DFT results

compound	space group	functional	sliding barrier ΔE_slide [meV/Å^2]	sliding energy barrier (higher value if there are two interlayer gaps) [meV/Å^2]
6R-TaS2	R3m	r²SCAN+rVV10	2.25	2.55
K2La2Se3	R-3m	rev-vdW-DF2	0.28	0.28